DFT results

r2SCAN gives ReCo2Pt (I-4m2) a unit cell volume of 102.9 Å³, a number of atoms in the cell of 8 and a volume per atom of 12.86 Å³.
PBEsol gives LaCo2Al9 (P6/mmm) a unit cell volume (Z = 1) of 202.7 Å³.
PBE predicts that NaLiTaNbO6 (C2) has a unit cell volume of 267.5 Å³ and a number of formula units Z of 2.
MACE-MPA-0 (machine-learned potential) predicts that CdTiO3 (R3c) has a unit-cell volume (hexagonal axes) of 352.6 Å³, a number of formula units Z of 6 and a volume per atom of 11.75 Å³.
r2SCAN+SOC gives Sc2IrCu (Fm-3m) a conventional cell volume (16 atoms) of 267.3 Å³ and a volume per atom of 16.71 Å³.
r2SCAN+rVV10 gives NaOH (Pnma) a unit cell volume of 113.9 Å³ and a number of formula units Z of 4.
PBE gives SnCP2H5I3 (Amm2) a unit cell volume of 654.3 Å³, a number of formula units Z of 2 and a volume per atom of 27.26 Å³.
r2SCAN predicts that Ca(ClO2)2 (Ccce) has a unit cell volume (Z = 4) of 410.8 Å³.
PBEsol gives Sb3Al3P5As (P3m1) a unit-cell volume of 301.6 Å³ and a number of formula units Z of 1.
BLYP predicts that Zr3W (Pm-3n) has a unit-cell volume (Z = 2) of 172.2 Å³.
r2SCAN gives Cs5AuSn4 (I-4) a cell volume of 988.4 Å³ and a number of atoms in the cell of 20.
Stillinger-Weber (force field) predicts that Zn5SSe4 (I-4m2) has a cell volume of 444.7 Å³ and a number of formula units Z of 2.
PBE gives SnO2 (I4/m) a conventional cell volume of 378.0 Å³, a number of formula units Z of 8 and a volume per atom of 15.75 Å³.
PBE predicts that Gd2CoAlO6 (P21/c) has a unit-cell volume (20 atoms) of 213.6 Å³.
r2SCAN+U predicts that Fe4OF6 (C2/c) has a conventional cell volume (44 atoms) of 507.8 Å³.
LDA gives β-PbO2 (P42/mnm) a unit cell volume of 79.69 Å³ and a number of formula units Z of 2.
HSE06 gives half-Heusler LiAlGe a cell volume V (12 atoms) of 212.9 Å³.
r2SCAN+rVV10 gives ordered MgTe0.2Se0.6S0.2 (R3m) a unit cell volume (hexagonal axes) of 624.3 Å³, a number of atoms in the cell of 30 and a volume per atom of 20.81 Å³.
r2SCAN predicts that Li8ThO6 (R-3) has a cell volume V (hexagonal axes) of 457.2 Å³ and a number of atoms in the cell of 45.
r2SCAN+rVV10 gives La12CoNi9Ir2Al12 (Pm) a conventional cell volume of 752.0 Å³ and a number of atoms in the cell of 36.
PBEsol predicts that GdRhGa (P-62m) has a unit cell volume (9 atoms) of 168.2 Å³.
r2SCAN gives Ba2Bi2Se7 (Imma) a volume of the conventional unit cell (Z = 4) of 1433 Å³.
PBEsol predicts that ordered In0.25Ga0.25Al0.5Sb (P-4m2) has a unit cell volume (8 atoms) of 242.2 Å³.
rev-vdW-DF2 predicts that 2H-TaS2 (P63/mmc) has a unit cell volume of 117.3 Å³ and a number of atoms in the cell of 6.
optB88-vdW gives PbF2 (Fm-3m) a unit cell volume (Z = 4) of 218.5 Å³.
r2SCAN predicts that Y5S4 (R-3m) has a volume of the unit cell (hexagonal axes, 27 atoms) of 615.9 Å³.
r2SCAN predicts that U3N5 (P-1) has a unit-cell volume (64 atoms) of 913.3 Å³.
PBEsol predicts that LaVS4 (I41/a) has a unit-cell volume (Z = 4) of 548.1 Å³.
r2SCAN+SOC gives NaSrCaInBr6 (R3) a unit cell volume (hexagonal axes) of 1050 Å³ and a number of formula units Z of 3.
r2SCAN+rVV10 gives VMoO4F2 (P21/m) a cell volume V of 191.2 Å³, a number of atoms in the cell of 16 and a volume per atom of 11.95 Å³.
SG4 gives CdInAsTe (R3m) a volume of the conventional unit cell (hexagonal axes, 12 atoms) of 372.1 Å³.
HSE06 gives Zr2AgCu (P4mm) a volume of the unit cell of 75.36 Å³, a number of formula units Z of 1 and a volume per atom of 18.84 Å³.